Computed values

r2SCAN predicts that beta-SnWO4 has an electron effective mass of 9.00 m_e.
r2SCAN predicts that CuMgPdF6 (#102) has an electron effective mass of 4.80 m_e.
r2SCAN+U predicts that FeVF6 (R-3) has an electron effective mass of 3.40 m_e.
OFR2 predicts that KMgSbBr5Cl (#1) (remark: doubtful) has an electron effective mass of 1.00 m_e.